r²SCAN predicts that Ca2CuAu3Ga4 (space group P-4m2) has a states at the Fermi level per eV per atom of its element (Ca 3d) of 0.41, a states at the Fermi level per eV per atom of its element (Cu 3d) of 0.12, a states at the Fermi level per eV per atom of its element (Au 5d) of 0.11, a states at the Fermi level per eV per atom of its element (Ga 4s) of 0.051 and a states at the Fermi level per eV per atom of its element (Ga 4p) of 0.53.
r2SCAN+U gives Mn12O5F19 (space group P1, triclinic) a states at the Fermi level per eV per atom of its element (Mn 3d) of 0.20, a states at the Fermi level per eV per atom of its element (O 2p) of 0.26 and a states at the Fermi level per eV per atom of its element (F 2p) of 0.036.
r²SCAN predicts that Sc2Pd9Zn (space group P4/mmm) has a states at the Fermi level per eV per atom of its element (Sc 3d) of 0.40, a states at the Fermi level per eV per atom of its element (Pd 4d) of 0.74 and a states at the Fermi level per eV per atom of its element (Zn 3d) of 0.014.
r²SCAN predicts that Fe3Pt3Cu2 (space group Immm, orthorhombic) has a states at the Fermi level per eV per atom of its element (Fe 3d) of 0.50, a states at the Fermi level per eV per atom of its element (Pt 5d) of 0.27 and a states at the Fermi level per eV per atom of its element (Cu 3d) of 0.12.
r²SCAN gives Sc3AsTe2 (space group C2/c, monoclinic) a states at the Fermi level per eV per atom of its element (Sc 3d) of 1.05, a states at the Fermi level per eV per atom of its element (As 4s) of 0.003, a states at the Fermi level per eV per atom of its element (As 4p) of 0.050, a states at the Fermi level per eV per atom of its element (Te 5s) of 0.005 and a states at the Fermi level per eV per atom of its element (Te 5p) of 0.065.
r²SCAN predicts that Ti2TaGaC2 (space group P63/mmc, hexagonal) has a states at the Fermi level per eV per atom of its element (Ti 3d) of 0.66, a states at the Fermi level per eV per atom of its element (Ta 5d) of 0.52, a states at the Fermi level per eV per atom of its element (Ga 4s) of 0.013, a states at the Fermi level per eV per atom of its element (Ga 4p) of 0.12 and a states at the Fermi level per eV per atom of its element (C 2p) of 0.039.
r²SCAN predicts that Co3Ir (space group P-6m2) has a states at the Fermi level per eV per atom of its element (Co 3d) of 0.74 and a states at the Fermi level per eV per atom of its element (Ir 5d) of 0.72.
r²SCAN predicts that Li2MnSbSe4 (space group P2/m, monoclinic) has a states at the Fermi level per eV per atom of its element (Mn 3d) of 0.45, a states at the Fermi level per eV per atom of its element (Sb 5s) of 0.34, a states at the Fermi level per eV per atom of its element (Sb 5p) of 0.034 and a states at the Fermi level per eV per atom of its element (Se 4p) of 0.60.